At the r2SCAN with hybrid band edges level, amorphous Nb0.9Sc0.1O2.4 on 4H-SiC (remark: a learned potential made the glass; this method failed a lab check: barrier for electrons) shows a CBM of Nb₀.₉Sc₀.₁O₂.₄ relative to 4H-SiC of -0.114 eV.